## SrNi2SiGe in I4mm
MACE-MPA-0 (machine-learned potential) results
ΔE$_f$: -0.54 eV per atom